Simulation summary

Task: estimate the DFT (r2SCAN) result for SrCaBi2F10 (C2, No. 5).
Answer: cell volume (28 atoms) 389.8 Å³ and volume per atom 13.92 Å³